Computed values

At the r2SCAN meta-GGA level, Mg₂Ir (#140) shows an absorption cross section per unit volume of a small sphere in water from 400 to 700 nm of 22 μm²/μm³ and an absorption cross section per unit volume of a small sphere in water from 700 to 1350 nm of 10 μm²/μm³.